DFT results

CsAu(NH3) (C2/c), holes | HSE06 + spin-orbit coupling | Seebeck coefficient α for a doping density of 1e+18/cm³ at 600 K 568 μV K⁻¹ | Seebeck coefficient α for a doping density of 1e+19/cm³ at 600 K 370 μV K⁻¹ | Seebeck coefficient α for a doping density of 1e+20/cm³ at 600 K 174 μV K⁻¹ | Seebeck coefficient α for a doping density of 1e+21/cm³ at 600 K 39 μV K⁻¹
Cu3AsO4 (I-42m), p-type conduction | r2SCAN + spin-orbit coupling (remark: The undoped crystal's own electrons and holes change the coefficient by 10 μV/K or more up to 10²¹ per cm³ at 300 K, up to 10²¹ at 600 K and up to 10²¹ at 900 K, and the second set's often at heavier doping and lower temperature too. Those values, of which some even have their sign reversed, hang on the overlap, and on giving electrons and holes the same relaxation time. r2SCAN can close a real gap. HSE06 gives these bands a gap of 0.39 eV) | Seebeck coefficient α for a doping density of 1e+18/cm³ at 600 K -49 μV K⁻¹ | Seebeck coefficient α for a doping density of 1e+19/cm³ at 600 K -49 μV K⁻¹ | Seebeck coefficient α for a doping density of 1e+20/cm³ at 600 K -48 μV K⁻¹ | Seebeck coefficient α for a doping density of 1e+21/cm³ at 600 K -32 μV K⁻¹
ScIrSi (Pnma), p-type conduction | HSE06 + spin-orbit coupling | Seebeck coefficient α for a doping density of 1e+18/cm³ at 600 K 9 μV K⁻¹ | Seebeck coefficient α for a doping density of 1e+19/cm³ at 600 K 10 μV K⁻¹ | Seebeck coefficient α for a doping density of 1e+20/cm³ at 600 K 17 μV K⁻¹ | Seebeck coefficient α for a doping density of 1e+21/cm³ at 600 K 44 μV K⁻¹
KAuSe2 (P4/mbm), p-type conduction | r2SCAN + spin-orbit coupling (remark: The undoped crystal's own electrons and holes change the coefficient by 10 μV/K or more up to 10¹⁹ per cm³ at 900 K, and the second set's often at heavier doping and lower temperature too. Those values, of which some even have their sign reversed, hang on the gap, and on giving electrons and holes the same relaxation time. r2SCAN usually makes a gap too narrow. HSE06 gives these bands a gap of 1.60 eV) | Seebeck coefficient α for a doping density of 1e+18/cm³ at 600 K 676 μV K⁻¹ | Seebeck coefficient α for a doping density of 1e+19/cm³ at 600 K 481 μV K⁻¹ | Seebeck coefficient α for a doping density of 1e+20/cm³ at 600 K 287 μV K⁻¹ | Seebeck coefficient α for a doping density of 1e+21/cm³ at 600 K 131 μV K⁻¹
AuScSnTe3 (P21/m), conduction-band electrons | r2SCAN + spin-orbit coupling (remark: The undoped crystal's own electrons and holes change the coefficient by 10 μV/K or more up to 10¹⁸ per cm³ at 300 K, up to 10¹⁹ at 600 K and up to 10²⁰ at 900 K, and the second set's often at heavier doping and lower temperature too. Those values, of which some even have their sign reversed, hang on the gap, and on giving electrons and holes the same relaxation time. r2SCAN usually makes a gap too narrow. HSE06 gives these bands a gap of 0.54 eV) | Seebeck coefficient α for a doping density of 1e+18/cm³ at 600 K 27 μV K⁻¹ | Seebeck coefficient α for a doping density of 1e+19/cm³ at 600 K -211 μV K⁻¹ | Seebeck coefficient α for a doping density of 1e+20/cm³ at 600 K -220 μV K⁻¹ | Seebeck coefficient α for a doping density of 1e+21/cm³ at 600 K -93 μV K⁻¹
RbSn2Br5 (I4/mcm), holes | HSE06 + spin-orbit coupling | Seebeck coefficient α for a doping density of 1e+18/cm³ at 600 K 744 μV K⁻¹ | Seebeck coefficient α for a doping density of 1e+19/cm³ at 600 K 545 μV K⁻¹ | Seebeck coefficient α for a doping density of 1e+20/cm³ at 600 K 348 μV K⁻¹ | Seebeck coefficient α for a doping density of 1e+21/cm³ at 600 K 155 μV K⁻¹
Rb3(B12H12)Cl (R-3m), conduction-band electrons | HSE06 + spin-orbit coupling | Seebeck coefficient α for a doping density of 1e+18/cm³ at 600 K -480 μV K⁻¹ | Seebeck coefficient α for a doping density of 1e+19/cm³ at 600 K -285 μV K⁻¹ | Seebeck coefficient α for a doping density of 1e+20/cm³ at 600 K -115 μV K⁻¹
BaTeF6 (Fdd2), p-type conduction | r2SCAN + spin-orbit coupling (remark: The holes are so heavy that they may hop rather than move in bands, which the calculation assumes) | Seebeck coefficient α for a doping density of 1e+18/cm³ at 600 K 815 μV K⁻¹ | Seebeck coefficient α for a doping density of 1e+19/cm³ at 600 K 617 μV K⁻¹ | Seebeck coefficient α for a doping density of 1e+20/cm³ at 600 K 418 μV K⁻¹ | Seebeck coefficient α for a doping density of 1e+21/cm³ at 600 K 218 μV K⁻¹
Ag5(PO4)Te (P4/nmm), conduction-band electrons | r2SCAN + spin-orbit coupling (remark: The undoped crystal's own electrons and holes change the coefficient by 10 μV/K or more up to 10¹⁸ per cm³ at 900 K, and the second set's often at heavier doping and lower temperature too. Those values hang on the gap, and on giving electrons and holes the same relaxation time. r2SCAN usually makes a gap too narrow. HSE06 gives these bands a gap of 1.37 eV) | Seebeck coefficient α for a doping density of 1e+18/cm³ at 600 K -431 μV K⁻¹ | Seebeck coefficient α for a doping density of 1e+19/cm³ at 600 K -242 μV K⁻¹ | Seebeck coefficient α for a doping density of 1e+20/cm³ at 600 K -93 μV K⁻¹
kotoite-type Cd3(BO3)2, p-type conduction | r2SCAN + spin-orbit coupling | Seebeck coefficient α for a doping density of 1e+18/cm³ at 600 K 666 μV K⁻¹ | Seebeck coefficient α for a doping density of 1e+19/cm³ at 600 K 468 μV K⁻¹ | Seebeck coefficient α for a doping density of 1e+20/cm³ at 600 K 275 μV K⁻¹ | Seebeck coefficient α for a doping density of 1e+21/cm³ at 600 K 118 μV K⁻¹
InGa2Sb3 (Cc), p-type conduction | HSE06 + spin-orbit coupling | Seebeck coefficient α for a doping density of 1e+18/cm³ at 600 K 452 μV K⁻¹ | Seebeck coefficient α for a doping density of 1e+19/cm³ at 600 K 288 μV K⁻¹ | Seebeck coefficient α for a doping density of 1e+20/cm³ at 600 K 122 μV K⁻¹
Sr3GeN3 (R-3), p-type conduction | HSE06 + spin-orbit coupling | Seebeck coefficient α for a doping density of 1e+18/cm³ at 600 K 665 μV K⁻¹ | Seebeck coefficient α for a doping density of 1e+19/cm³ at 600 K 475 μV K⁻¹ | Seebeck coefficient α for a doping density of 1e+20/cm³ at 600 K 280 μV K⁻¹ | Seebeck coefficient α for a doping density of 1e+21/cm³ at 600 K 103 μV K⁻¹
Mg3In2S6 (R3), holes | HSE06 + spin-orbit coupling | Seebeck coefficient α for a doping density of 1e+18/cm³ at 600 K 693 μV K⁻¹ | Seebeck coefficient α for a doping density of 1e+19/cm³ at 600 K 495 μV K⁻¹ | Seebeck coefficient α for a doping density of 1e+20/cm³ at 600 K 299 μV K⁻¹ | Seebeck coefficient α for a doping density of 1e+21/cm³ at 600 K 116 μV K⁻¹
LiBeSb (P63mc), conduction-band electrons | r2SCAN + spin-orbit coupling (remark: The undoped crystal's own electrons and holes change the coefficient by 10 μV/K or more up to 10¹⁸ per cm³ at 900 K, and the second set's often at heavier doping and lower temperature too. Those values hang on the gap, and on giving electrons and holes the same relaxation time. r2SCAN usually makes a gap too narrow. HSE06 gives these bands a gap of 1.12 eV) | Seebeck coefficient α for a doping density of 1e+18/cm³ at 600 K -641 μV K⁻¹ | Seebeck coefficient α for a doping density of 1e+19/cm³ at 600 K -443 μV K⁻¹ | Seebeck coefficient α for a doping density of 1e+20/cm³ at 600 K -253 μV K⁻¹ | Seebeck coefficient α for a doping density of 1e+21/cm³ at 600 K -114 μV K⁻¹
Sr(PF6)F (P-1), conduction-band electrons | HSE06 + spin-orbit coupling | Seebeck coefficient α for a doping density of 1e+18/cm³ at 600 K -517 μV K⁻¹ | Seebeck coefficient α for a doping density of 1e+19/cm³ at 600 K -320 μV K⁻¹ | Seebeck coefficient α for a doping density of 1e+20/cm³ at 600 K -141 μV K⁻¹
CaYCuS3 (Cmcm), holes | r2SCAN + spin-orbit coupling | Seebeck coefficient α for a doping density of 1e+18/cm³ at 600 K 692 μV K⁻¹ | Seebeck coefficient α for a doping density of 1e+19/cm³ at 600 K 494 μV K⁻¹ | Seebeck coefficient α for a doping density of 1e+20/cm³ at 600 K 300 μV K⁻¹ | Seebeck coefficient α for a doping density of 1e+21/cm³ at 600 K 129 μV K⁻¹
Mg2Sn2AsP3 (C2), p-type conduction | r2SCAN + spin-orbit coupling | Seebeck coefficient α for a doping density of 1e+18/cm³ at 600 K 638 μV K⁻¹ | Seebeck coefficient α for a doping density of 1e+19/cm³ at 600 K 442 μV K⁻¹ | Seebeck coefficient α for a doping density of 1e+20/cm³ at 600 K 259 μV K⁻¹ | Seebeck coefficient α for a doping density of 1e+21/cm³ at 600 K 114 μV K⁻¹
CdSc2S4 (Fd-3m), electrons | HSE06 + spin-orbit coupling | Seebeck coefficient α for a doping density of 1e+18/cm³ at 600 K -434 μV K⁻¹ | Seebeck coefficient α for a doping density of 1e+19/cm³ at 600 K -242 μV K⁻¹ | Seebeck coefficient α for a doping density of 1e+20/cm³ at 600 K -89 μV K⁻¹
BaGaTaO5 (C2/c), conduction-band electrons | r2SCAN + spin-orbit coupling | Seebeck coefficient α for a doping density of 1e+18/cm³ at 600 K -592 μV K⁻¹ | Seebeck coefficient α for a doping density of 1e+19/cm³ at 600 K -395 μV K⁻¹ | Seebeck coefficient α for a doping density of 1e+20/cm³ at 600 K -216 μV K⁻¹ | Seebeck coefficient α for a doping density of 1e+21/cm³ at 600 K -100 μV K⁻¹
Cs2AgInCl6 double perovskite, conduction-band electrons | HSE06 + spin-orbit coupling | Seebeck coefficient α for a doping density of 1e+18/cm³ at 600 K -426 μV K⁻¹ | Seebeck coefficient α for a doping density of 1e+19/cm³ at 600 K -234 μV K⁻¹ | Seebeck coefficient α for a doping density of 1e+20/cm³ at 600 K -81 μV K⁻¹
SrAl4Sb2O12 (I4/m), p-type conduction | HSE06 + spin-orbit coupling | Seebeck coefficient α for a doping density of 1e+18/cm³ at 600 K 651 μV K⁻¹ | Seebeck coefficient α for a doping density of 1e+19/cm³ at 600 K 453 μV K⁻¹ | Seebeck coefficient α for a doping density of 1e+20/cm³ at 600 K 258 μV K⁻¹ | Seebeck coefficient α for a doping density of 1e+21/cm³ at 600 K 84 μV K⁻¹
RbSr2Nb3O10 (P4/mmm), conduction-band electrons | r2SCAN + spin-orbit coupling | Seebeck coefficient α for a doping density of 1e+18/cm³ at 600 K -494 μV K⁻¹ | Seebeck coefficient α for a doping density of 1e+19/cm³ at 600 K -295 μV K⁻¹ | Seebeck coefficient α for a doping density of 1e+20/cm³ at 600 K -104 μV K⁻¹
TaRuSb (F-43m), electrons | r2SCAN + spin-orbit coupling (remark: The undoped crystal's own electrons and holes change the coefficient by 10 μV/K or more up to 10¹⁸ per cm³ at 900 K, and the second set's often at heavier doping and lower temperature too. Those values hang on the gap, and on giving electrons and holes the same relaxation time. HSE06 gives these bands a gap of 1.27 eV) | Seebeck coefficient α for a doping density of 1e+18/cm³ at 600 K -543 μV K⁻¹ | Seebeck coefficient α for a doping density of 1e+19/cm³ at 600 K -347 μV K⁻¹ | Seebeck coefficient α for a doping density of 1e+20/cm³ at 600 K -166 μV K⁻¹ | Seebeck coefficient α for a doping density of 1e+21/cm³ at 600 K -75 μV K⁻¹
Na2BeB2O5 (C2/c), electrons | HSE06 + spin-orbit coupling | Seebeck coefficient α for a doping density of 1e+18/cm³ at 600 K -509 μV K⁻¹ | Seebeck coefficient α for a doping density of 1e+19/cm³ at 600 K -313 μV K⁻¹ | Seebeck coefficient α for a doping density of 1e+20/cm³ at 600 K -135 μV K⁻¹
La3AgSiS7 (P63), conduction-band electrons | r2SCAN + spin-orbit coupling | Seebeck coefficient α for a doping density of 1e+18/cm³ at 600 K -628 μV K⁻¹ | Seebeck coefficient α for a doping density of 1e+19/cm³ at 600 K -429 μV K⁻¹ | Seebeck coefficient α for a doping density of 1e+20/cm³ at 600 K -231 μV K⁻¹ | Seebeck coefficient α for a doping density of 1e+21/cm³ at 600 K -39 μV K⁻¹
ZrW2O8 (P213), conduction-band electrons | HSE06 + spin-orbit coupling | Seebeck coefficient α for a doping density of 1e+18/cm³ at 600 K -759 μV K⁻¹ | Seebeck coefficient α for a doping density of 1e+19/cm³ at 600 K -560 μV K⁻¹ | Seebeck coefficient α for a doping density of 1e+20/cm³ at 600 K -361 μV K⁻¹ | Seebeck coefficient α for a doping density of 1e+21/cm³ at 600 K -155 μV K⁻¹
LaAlTe2 (Pm), electrons | r2SCAN + spin-orbit coupling (remark: The undoped crystal's own electrons and holes change the coefficient by 10 μV/K or more up to 10¹⁸ per cm³ at 600 K and up to 10¹⁹ at 900 K, and the second set's often at heavier doping and lower temperature too. Those values, of which some even have their sign reversed, hang on the gap, and on giving electrons and holes the same relaxation time. r2SCAN usually makes a gap too narrow. HSE06 gives these bands a gap of 0.56 eV) | Seebeck coefficient α for a doping density of 1e+18/cm³ at 600 K -421 μV K⁻¹ | Seebeck coefficient α for a doping density of 1e+19/cm³ at 600 K -379 μV K⁻¹ | Seebeck coefficient α for a doping density of 1e+20/cm³ at 600 K -206 μV K⁻¹ | Seebeck coefficient α for a doping density of 1e+21/cm³ at 600 K -93 μV K⁻¹
hexagonal Ge2Sb2Te5, conduction-band electrons | r2SCAN + spin-orbit coupling (remark: The undoped crystal's own electrons and holes change the coefficient by 10 μV/K or more up to 10¹⁸ per cm³ at 300 K, up to 10¹⁹ at 600 K and up to 10²⁰ at 900 K, and the second set's often at heavier doping and lower temperature too. Those values, of which some even have their sign reversed, hang on the gap, and on giving electrons and holes the same relaxation time. r2SCAN usually makes a gap too narrow. HSE06 gives these bands a gap of 0.25 eV) | Seebeck coefficient α for a doping density of 1e+21/cm³ at 600 K -96 μV K⁻¹
BiTiNbO6 (P1), electrons | r2SCAN + spin-orbit coupling | Seebeck coefficient α for a doping density of 1e+18/cm³ at 600 K -679 μV K⁻¹ | Seebeck coefficient α for a doping density of 1e+19/cm³ at 600 K -481 μV K⁻¹ | Seebeck coefficient α for a doping density of 1e+20/cm³ at 600 K -290 μV K⁻¹ | Seebeck coefficient α for a doping density of 1e+21/cm³ at 600 K -120 μV K⁻¹
Mg6TiO8 (Fm-3m), conduction-band electrons | r2SCAN + spin-orbit coupling | Seebeck coefficient α for a doping density of 1e+18/cm³ at 600 K -847 μV K⁻¹ | Seebeck coefficient α for a doping density of 1e+19/cm³ at 600 K -649 μV K⁻¹ | Seebeck coefficient α for a doping density of 1e+20/cm³ at 600 K -450 μV K⁻¹ | Seebeck coefficient α for a doping density of 1e+21/cm³ at 600 K -252 μV K⁻¹
Mg2HgCdS4 (I-42m), electrons | r2SCAN + spin-orbit coupling | Seebeck coefficient α for a doping density of 1e+18/cm³ at 600 K -392 μV K⁻¹ | Seebeck coefficient α for a doping density of 1e+19/cm³ at 600 K -203 μV K⁻¹ | Seebeck coefficient α for a doping density of 1e+20/cm³ at 600 K -67 μV K⁻¹
Sr4Al6CrO16 (I-4m2), p-type conduction | HSE06 + spin-orbit coupling | Seebeck coefficient α for a doping density of 1e+18/cm³ at 600 K 657 μV K⁻¹ | Seebeck coefficient α for a doping density of 1e+19/cm³ at 600 K 459 μV K⁻¹ | Seebeck coefficient α for a doping density of 1e+20/cm³ at 600 K 265 μV K⁻¹ | Seebeck coefficient α for a doping density of 1e+21/cm³ at 600 K 91 μV K⁻¹